First-principles data

Task: estimate the r²SCAN+U fit to orders, Monte Carlo result for CsCoF4 (cesium cobalt fluoride) in P4/mbm, No. 127.
Answer: T_N (fit to magnetic configurations) 216 K

Q: What does r²SCAN+U fit to orders, Monte Carlo give for cubic CsMnCl3?
A: The T_N (fit to magnetic configurations) is 73 K.
Measurements on CsMnCl3 (CsMnCl3 I (rhombohedral, 9-layer), R-3m) find a Néel temperature of 67 K (neutron diffraction).